Q: What does r²SCAN give for Ti3V (space group Fm-3m)?
A: The total spin moment is 0.26 μB per formula unit.

Q: What does r²SCAN give for Ni5Ac (space group P6/mmm)?
A: The total spin moment is 1.9 μB per formula unit.

Q: What does HSE06 give for Ni4Au (space group C2/m) (remark: doubtful: the cell isn't fully relaxed; another spin order may be lower)?
A: The total spin moment is 3.68 μB per formula unit.

Q: What does r²SCAN give for ZnNb2C (space group P6_3/mmc)?
A: The total spin moment is 0.00 μB per formula unit.

Task: estimate the r2SCAN+U result for MnSiO3 (space group C2/c).
Answer: total spin moment 0.00 μB per formula unit

Task: estimate the HISS result for AuRhAg2 (space group Cmmm) (remark: another spin order may be lower).
Answer: total spin moment 1.31 μB per formula unit

Q: What does r²SCAN give for LiNp2MoO8 (space group Cmmm)?
A: The total spin moment is 0.00 μB per formula unit.

Q: What does GGA-PBEsol give for Ta2MnSe4 (space group C2/m) (remark: other calculations of this phase find no net moment)?
A: The total spin moment is 4.51 μB per formula unit.

Task: estimate the r²SCAN result for Nb2Si2SbTe (space group P4mm).
Answer: total spin moment 0.00 μB per formula unit

Q: What does GGA-PBEsol give for Ni3Mn3AsP2 (space group P-6) (remark: another spin order may be lower)?
A: The total spin moment is 6.91 μB per formula unit.

Q: What does r2SCAN+U give for wurtzite MgO (space group P63mc)?
A: The total spin moment is 0.00 μB per formula unit.

Task: estimate the r²SCAN result for Al53GaN54 (space group R3).
Answer: total spin moment 0.00 μB per formula unit

Task: estimate the GGA-PBE result for Li10Si2As (space group R-3m).
Answer: total spin moment 0.00 μB per formula unit

Q: What does r²SCAN give for AgNi2Pd4Co (space group P4mm) (remark: another spin order may be lower)?
A: The total spin moment is 4.92 μB per formula unit.

Task: estimate the CAM-B3LYP result for VAlCl4I2 (space group C2/m) (remark: another spin order may be lower).
Answer: total spin moment 2.0 μB per formula unit

Q: What does r²SCAN give for MnZnN2 (space group P1)?
A: The total spin moment is 0.00 μB per formula unit.

Task: estimate the r2SCAN+D4 result for GeH2Br2 (space group C2/c).
Answer: total spin moment 0.00 μB per formula unit

Q: What does r²SCAN give for GaFe6Mn (space group P-6m2)?
A: The total spin moment is 10.2 μB per formula unit.

Q: What does PBEsol+U give for VNbO4 (space group P21) (remark: another spin order may be lower)?
A: The total spin moment is 2.00 μB per formula unit.

Q: What does r²SCAN give for Mn2CuMoO6 (space group R3) (remark: another spin order may be lower)?
A: The total spin moment is 9.0 μB per formula unit.

Q: What does r2SCAN+rVV10 give for Bi2LuO4Cl (space group P4/mmm)?
A: The total spin moment is 0.00 μB per formula unit.

Task: estimate the r2SCAN+rVV10 result for Ru5Ir6Co (space group Immm) (remark: other calculations of this phase find no net moment).
Answer: total spin moment 2.30 μB per formula unit

Task: estimate the HSE06 result for Th5LaK2O11N (space group Pm).
Answer: total spin moment 0.00 μB per formula unit

Task: estimate the GGA-PBEsol result for Fe2CuCo2NiGa2 (space group P-4m2) (remark: another spin order may be lower).
Answer: total spin moment 7.27 μB per formula unit